Computed values

r²SCAN run on Ga4AlP5 [I-4m2], external pressure of 6 GPa finished: change in volume = -5.760 %
r²SCAN run on CoPtPdSi3 [P4mm], at 5 GPa finished: change in volume = -2.411 %